DFT results

r2SCAN meta-GGA run on tetragonal BaPd2SbP (I4/mmm, No. 139), (001) surface plane, terminated by a half layer of Ba, with Pd beneath and, on the other side, terminated by a half layer of Ba, with Sb beneath finished: mean surface energy γ = 0.84 J/m², average of the principal surface stresses (mean of both faces, tension positive) = 0.1 N/m